First-principles data

| compound | symmetry | theory | remark | result |
|---|---|---|---|---|
| LaTiSiGe2 | I-4m2 | PBEsol+DMFT | - | electronic heat capacity coefficient γ 6.695 mJ/(mol K²) |
| Hf₂VS₅Te | P3m1, no. 156 | PBEsol+DMFT | - | electronic heat capacity coefficient γ 59.418 mJ/(mol K²) |
| amorphous Ge₃₃Se₃₇S₃₀ | - | r2SCAN+rVV10 | a learned potential made the glass | vibrational entropy at 300 K 4.26 k_B per atom; zero-point energy 35.0 meV/atom |
| LaMoO₄F | C2/m, no. 12 | r2SCAN | - | vibrational entropy (50 K) 23.1 J/(mol K); vibrational entropy (100 K) 62.3 J/(mol K); vibrational entropy (200 K) 130.9 J/(mol K); vibrational entropy (298 K) 182.0 J/(mol K); vibrational entropy (600 K) 287.0 J/(mol K); vibrational entropy (1000 K) 371.7 J/(mol K) |